Calculated properties

When C₁₇H₁₄AgClN₂O₅ (P2₁/m, No. 11) is calculated with r²SCAN+rVV10, the mean Bader basin volume (Ag) is 21.8 Å³, the mean Bader basin volume (C) is 10.9 Å³, the mean Bader basin volume (O) is 17.1 Å³, the mean Bader basin volume (N) is 12.6 Å³, the mean Bader basin volume (H) is 6.0 Å³ and the mean Bader basin volume (Cl) is 5.5 Å³.
We ran r²SCAN on Y2Sn3Sb (I41/amd) and found that its mean Bader basin volume (Y) is 17.1 Å³, its mean Bader basin volume (Sn) is 31.3 Å³ and its mean Bader basin volume (Sb) is 32.0 Å³.
We ran r²SCAN on GaZn₂Sr₂ (C2/c, No. 15) and found that its mean Bader basin volume (Sr) is 21.6 Å³, its mean Bader basin volume (Zn) is 26.8 Å³ and its mean Bader basin volume (Ga) is 31.6 Å³.
When La2MgHfO6 (R-3) is calculated with r²SCAN, the mean Bader basin volume (La) is 18.3 Å³, the mean Bader basin volume (Mg) is 4.5 Å³, the mean Bader basin volume (Hf) is 9.5 Å³ and the mean Bader basin volume (O) is 13.4 Å³.
When ScYGdSbO₇ (Imma, No. 74) is calculated with r²SCAN, the mean Bader basin volume (Gd) is 14.5 Å³, the mean Bader basin volume (Y) is 12.4 Å³, the mean Bader basin volume (Sc) is 8.4 Å³, the mean Bader basin volume (Sb) is 8.9 Å³ and the mean Bader basin volume (O) is 13.7 Å³.
When Zn₂TlLiBr₆ (C2/c, No. 15) is calculated with r²SCAN+rVV10, the mean Bader basin volume (Li) is 4.0 Å³, the mean Bader basin volume (Tl) is 31.1 Å³, the mean Bader basin volume (Zn) is 14.1 Å³ and the mean Bader basin volume (Br) is 39.6 Å³.
When Al₁₁MnCa (C2/m, No. 12) is calculated with r²SCAN, the mean Bader basin volume (Ca) is 13.9 Å³, the mean Bader basin volume (Mn) is 19.3 Å³ and the mean Bader basin volume (Al) is 17.0 Å³.
We ran r²SCAN+U on garnet-type Fe₂Ca₃Ge₃O₁₂ and found that its mean Bader basin volume (Ca) is 11.2 Å³, its mean Bader basin volume (Fe) is 7.5 Å³, its mean Bader basin volume (Ge) is 7.9 Å³ and its mean Bader basin volume (O) is 13.5 Å³.